{"compound": "La4RuPd", "space_group": "C2/c", "method": "r2SCAN", "E_hull [meV per atom]": 37, "E_coh [eV per atom]": 4.78, "total DOS at the Fermi energy [per eV per atom]": 0.90, "band value of the electronic specific heat coefficient [mJ/(mol K²)]": 12.78, "theoretical density [g/cc]": 7.23}
{"compound": "Li3AuGa2", "space_group": "I41/amd", "method": "r2SCAN", "E_hull [meV per atom]": 0.0, "E_coh [eV per atom]": 2.80, "total DOS at the Fermi energy [per eV per atom]": 0.25, "band value of the electronic specific heat coefficient [mJ/(mol K²)]": 3.48, "theoretical density [g/cc]": 6.74, "heat of formation with spin-orbit effects included [eV per atom]": -0.504}
{"compound": "Sc5ZrIn2", "space_group": "Pbam", "method": "r2SCAN", "E_hull [meV per atom]": 32, "E_coh [eV per atom]": 4.17, "total DOS at the Fermi energy [per eV per atom]": 0.71, "band value of the electronic specific heat coefficient [mJ/(mol K²)]": 13.28, "theoretical density [g/cc]": 4.91}
{"compound": "V5FeRu2", "space_group": "I4/mmm", "method": "r2SCAN", "E_hull [meV per atom]": 65, "E_coh [eV per atom]": 5.33, "total DOS at the Fermi energy [per eV per atom]": 0.78, "band value of the electronic specific heat coefficient [mJ/(mol K²)]": 14.80, "theoretical density [g/cc]": 8.20}
{"compound": "Zr2V3Ge4", "space_group": "P21/c", "method": "r2SCAN", "E_hull [meV per atom]": 0.0, "E_coh [eV per atom]": 5.22, "total DOS at the Fermi energy [per eV per atom]": 0.49, "band value of the electronic specific heat coefficient [mJ/(mol K²)]": 10.35, "theoretical density [g/cc]": 7.27}
{"compound": "LaRh2Ga", "space_group": "Pmmn", "method": "r2SCAN", "E_hull [meV per atom]": 77, "E_coh [eV per atom]": 5.20, "total DOS at the Fermi energy [per eV per atom]": 0.36, "band value of the electronic specific heat coefficient [mJ/(mol K²)]": 3.36, "theoretical density [g/cc]": 8.86}
{"compound": "BaIr2GaSn", "space_group": "P4/nmm", "method": "r2SCAN", "E_hull [meV per atom]": 72, "E_coh [eV per atom]": 4.98, "total DOS at the Fermi energy [per eV per atom]": 0.38, "band value of the electronic specific heat coefficient [mJ/(mol K²)]": 4.50, "theoretical density [g/cc]": 10.84, "heat of formation with spin-orbit effects included [eV per atom]": -0.480}
{"compound": "La2RhPd4Sb3", "space_group": "P-4m2", "method": "r2SCAN", "E_hull [meV per atom]": 109, "E_coh [eV per atom]": 4.56, "total DOS at the Fermi energy [per eV per atom]": 0.69, "band value of the electronic specific heat coefficient [mJ/(mol K²)]": 16.3, "theoretical density [g/cc]": 8.97, "heat of formation with spin-orbit effects included [eV per atom]": -0.823}
{"compound": "Mg5PdCu4", "space_group": "P4/mmm", "method": "r2SCAN", "E_hull [meV per atom]": 52, "E_coh [eV per atom]": 3.01, "total DOS at the Fermi energy [per eV per atom]": 0.31, "band value of the electronic specific heat coefficient [mJ/(mol K²)]": 7.2, "theoretical density [g/cc]": 5.23}
{"compound": "BaGaBi2", "space_group": "C2/c", "method": "r2SCAN+rVV10", "E_hull [meV per atom]": 49, "E_coh [eV per atom]": 3.18, "total DOS at the Fermi energy [per eV per atom]": 0.43, "band value of the electronic specific heat coefficient [mJ/(mol K²)]": 4.08, "theoretical density [g/cc]": 7.97, "heat of formation with spin-orbit effects included [eV per atom]": -0.587}
{"compound": "Y2Pt4GaAl", "space_group": "P-3m1", "method": "r2SCAN", "E_hull [meV per atom]": 30, "E_coh [eV per atom]": 5.87, "total DOS at the Fermi energy [per eV per atom]": 0.48, "band value of the electronic specific heat coefficient [mJ/(mol K²)]": 9.04, "theoretical density [g/cc]": 11.75, "heat of formation with spin-orbit effects included [eV per atom]": -1.169}
{"compound": "Mg5Zn", "space_group": "Cm", "method": "r2SCAN", "E_hull [meV per atom]": 41, "E_coh [eV per atom]": 1.67, "total DOS at the Fermi energy [per eV per atom]": 0.33, "band value of the electronic specific heat coefficient [mJ/(mol K²)]": 4.68, "theoretical density [g/cc]": 2.48}
{"compound": "Sc5Ga2Te", "space_group": "I4/mcm", "method": "r2SCAN", "E_hull [meV per atom]": 28, "E_coh [eV per atom]": 4.25, "total DOS at the Fermi energy [per eV per atom]": 0.72, "band value of the electronic specific heat coefficient [mJ/(mol K²)]": 13.60, "theoretical density [g/cc]": 4.75, "heat of formation with spin-orbit effects included [eV per atom]": -0.732}
{"compound": "GdPdSb2", "space_group": "P4/nmm", "method": "r2SCAN", "E_hull [meV per atom]": 49, "E_coh [eV per atom]": 4.17, "total DOS at the Fermi energy [per eV per atom]": 0.54, "band value of the electronic specific heat coefficient [mJ/(mol K²)]": 5.08, "theoretical density [g/cc]": 8.82, "heat of formation with spin-orbit effects included [eV per atom]": -0.865}
{"compound": "YIrIn4", "space_group": "Cmcm", "method": "r2SCAN", "E_hull [meV per atom]": 33, "E_coh [eV per atom]": 3.96, "total DOS at the Fermi energy [per eV per atom]": 0.34, "band value of the electronic specific heat coefficient [mJ/(mol K²)]": 4.80, "theoretical density [g/cc]": 8.97, "heat of formation with spin-orbit effects included [eV per atom]": -0.489}
{"compound": "La2Ga3", "space_group": "Cmce", "method": "r2SCAN", "E_hull [meV per atom]": 100, "E_coh [eV per atom]": 3.94, "total DOS at the Fermi energy [per eV per atom]": 0.57, "band value of the electronic specific heat coefficient [mJ/(mol K²)]": 6.70, "theoretical density [g/cc]": 6.60}
{"compound": "CaLaSn", "space_group": "P4/nmm", "method": "r2SCAN", "E_hull [meV per atom]": 20, "E_coh [eV per atom]": 3.84, "total DOS at the Fermi energy [per eV per atom]": 0.40, "band value of the electronic specific heat coefficient [mJ/(mol K²)]": 2.82, "theoretical density [g/cc]": 4.95, "heat of formation with spin-orbit effects included [eV per atom]": -0.749}
{"compound": "YRu2SiC", "space_group": "Cmcm", "method": "r2SCAN", "E_hull [meV per atom]": 0.0, "E_coh [eV per atom]": 6.49, "total DOS at the Fermi energy [per eV per atom]": 0.45, "band value of the electronic specific heat coefficient [mJ/(mol K²)]": 5.30, "theoretical density [g/cc]": 7.36}
{"compound": "CaZrAs", "space_group": "P4/nmm", "method": "r2SCAN", "E_hull [meV per atom]": 67, "E_coh [eV per atom]": 4.62, "total DOS at the Fermi energy [per eV per atom]": 0.24, "band value of the electronic specific heat coefficient [mJ/(mol K²)]": 1.68, "theoretical density [g/cc]": 4.89}
{"compound": "MnNiRhGa", "space_group": "F-43m", "method": "r2SCAN", "E_hull [meV per atom]": 14, "E_coh [eV per atom]": 4.57, "total DOS at the Fermi energy [per eV per atom]": 0.27, "band value of the electronic specific heat coefficient [mJ/(mol K²)]": 2.52, "theoretical density [g/cc]": 9.15}
{"compound": "V4ZnAl", "space_group": "P4/mmm", "method": "r2SCAN", "E_hull [meV per atom]": 124, "E_coh [eV per atom]": 4.05, "total DOS at the Fermi energy [per eV per atom]": 0.54, "band value of the electronic specific heat coefficient [mJ/(mol K²)]": 7.62, "theoretical density [g/cc]": 5.86}
{"compound": "Co4AuSe8", "space_group": "F-43m", "method": "r2SCAN", "E_hull [meV per atom]": 47, "E_coh [eV per atom]": 3.54, "total DOS at the Fermi energy [per eV per atom]": 0.64, "band value of the electronic specific heat coefficient [mJ/(mol K²)]": 19.6, "theoretical density [g/cc]": 6.95, "heat of formation with spin-orbit effects included [eV per atom]": -0.268}
{"compound": "Ni4PdCu", "space_group": "C2/m", "method": "r2SCAN", "E_hull [meV per atom]": 91, "E_coh [eV per atom]": 4.38, "total DOS at the Fermi energy [per eV per atom]": 1.20, "band value of the electronic specific heat coefficient [mJ/(mol K²)]": 16.92, "theoretical density [g/cc]": 9.75}
{"compound": "Sr2HgBiAs", "space_group": "P21/m", "method": "r2SCAN+rVV10", "E_hull [meV per atom]": 39, "E_coh [eV per atom]": 2.97, "total DOS at the Fermi energy [per eV per atom]": 0.005, "band value of the electronic specific heat coefficient [mJ/(mol K²)]": 0.060, "theoretical density [g/cc]": 6.59, "heat of formation with spin-orbit effects included [eV per atom]": -0.934}
{"compound": "YFeRhGe2", "space_group": "I-4m2", "method": "r2SCAN", "E_hull [meV per atom]": 48, "E_coh [eV per atom]": 5.07, "total DOS at the Fermi energy [per eV per atom]": 0.36, "band value of the electronic specific heat coefficient [mJ/(mol K²)]": 4.20, "theoretical density [g/cc]": 7.58}
{"compound": "LaMgPd", "space_group": "P-62m", "method": "r2SCAN", "E_hull [meV per atom]": 0.0, "E_coh [eV per atom]": 3.91, "total DOS at the Fermi energy [per eV per atom]": 0.72, "band value of the electronic specific heat coefficient [mJ/(mol K²)]": 5.10, "theoretical density [g/cc]": 6.21}
{"compound": "Mg2PtSn2", "space_group": "P-1", "method": "r2SCAN", "E_hull [meV per atom]": 81, "E_coh [eV per atom]": 3.56, "total DOS at the Fermi energy [per eV per atom]": 0.35, "band value of the electronic specific heat coefficient [mJ/(mol K²)]": 4.15, "theoretical density [g/cc]": 7.26, "heat of formation with spin-orbit effects included [eV per atom]": -0.426}
{"compound": "NiCu2", "space_group": "C2/m", "method": "r2SCAN", "E_hull [meV per atom]": 43, "E_coh [eV per atom]": 4.10, "total DOS at the Fermi energy [per eV per atom]": 0.53, "band value of the electronic specific heat coefficient [mJ/(mol K²)]": 3.72, "theoretical density [g/cc]": 9.29}
{"compound": "Sc2Cu4ZnGa3", "space_group": "P-4m2", "method": "r2SCAN", "E_hull [meV per atom]": 81, "E_coh [eV per atom]": 3.69, "total DOS at the Fermi energy [per eV per atom]": 0.57, "band value of the electronic specific heat coefficient [mJ/(mol K²)]": 13.6, "theoretical density [g/cc]": 6.61}
{"compound": "FeNi6Ga", "space_group": "P4/mmm", "method": "r2SCAN", "E_hull [meV per atom]": 1, "E_coh [eV per atom]": 4.63, "total DOS at the Fermi energy [per eV per atom]": 0.48, "band value of the electronic specific heat coefficient [mJ/(mol K²)]": 9.12, "theoretical density [g/cc]": 9.04}
{"compound": "MgRh6GeAs3", "space_group": "P-6m2", "method": "r2SCAN", "E_hull [meV per atom]": 3, "E_coh [eV per atom]": 4.85, "total DOS at the Fermi energy [per eV per atom]": 0.45, "band value of the electronic specific heat coefficient [mJ/(mol K²)]": 11.7, "theoretical density [g/cc]": 9.39}
{"compound": "CePt2In", "space_group": "P63/mmc", "method": "r2SCAN", "E_hull [meV per atom]": 0.0, "E_coh [eV per atom]": 5.43, "total DOS at the Fermi energy [per eV per atom]": 1.14, "band value of the electronic specific heat coefficient [mJ/(mol K²)]": 10.76, "theoretical density [g/cc]": 12.61, "heat of formation with spin-orbit effects included [eV per atom]": -0.967}